Computed values

| Formula | Space group | System | Theory | Spin-conserving Eg^dir (G0W0/r²SCAN) [eV] | Exchange splitting of the conduction band minimum from G0W0 on top of r2SCAN [eV] | Spin splitting ΔE_VBM (G₀W₀/r²SCAN) [eV] |
|---|---|---|---|---|---|---|
| La2CuO4 | Cmce, No. 64 | start: r²SCAN | G₀W₀@r2SCAN | 2.00 | 0.00 | 0.00 |